[DFT-HSE06] Li2LuYF8 (space group I-4, #82): calculated smallest direct gap = 10.17 eV, calculated density = 5.04 g/cm^3, energy relative to competing phases = 0 meV per atom
[r²SCAN+rVV10] LiTiON (space group P-3m1): calculated density = 3.49 g/cm^3, cohesion energy = 5.52 eV per atom
[optB86b-vdW] SnO (space group Iba2, #45): calculated density = 5.64 g/cm^3, energy relative to competing phases = 31 meV per atom; vs measured: SnO (black tetragonal, P4/nmm): density 6.32 g/cm³
[DFT (LDA)] vacancy-ordered double perovskite Cs2SnCl6 (space group Fm-3m, #225), +1% biaxial strain in the (001) plane (remark: doubtful): directional harmonic mean hole mass ⟨1/m_h*⟩⁻¹ = 1.776 mₑ
[r²SCAN+rVV10] CdSn5Te6 (space group R3m, #160): cell volume per atom = 32.8 A^3/atom
[DFT-HSE06] Na3TcO5 (space group P4/nmm, #129): calculated electronic band gap = 2.93 eV
[DFT-r2SCAN] InSbO3 (space group R3m, #160): calculated density = 5.99 g/cm^3, energy relative to competing phases = 78 meV per atom, cohesion energy = 4.24 eV per atom
[DFT-r2SCAN] LiBiSe2 (space group R-3m, #166): calculated density = 6.38 g/cm^3, energy relative to competing phases = -14 meV per atom, cohesion energy = 3.05 eV per atom
[r²SCAN+rVV10] BaBeAlI7 (space group P21, #4): calculated density = 4.07 g/cm^3, energy relative to competing phases = 66 meV per atom, cohesion energy = 3.07 eV per atom
[B3LYP] Nowotny–Juza LiCdP: calculated E_g (direct) = 1.783 eV; vs measured: band gap 1.3 eV (half-Heusler)
[DFT-HSE06] orthorhombic AgInS2: calculated electronic band gap = 1.67 eV; vs measured: band gap 1.96 eV (orthorhombic, single crystal)
[DFT-r2SCAN] ZrRhSb (space group F-43m): ε_inf = 15.11, frequency of the softest optical mode at the Brillouin-zone center = 184 1/cm, highest zone-centre vibrational frequency including the LO shift = 246 1/cm, mean polar phonon frequency = 204 1/cm